First-principles data

Formula	Space group	Theory	Resistivity at 300 K of a square wire 8 nm wide [μΩ cm]
In<sub>3</sub>MgSr	I-4m2	PBEsol	37.1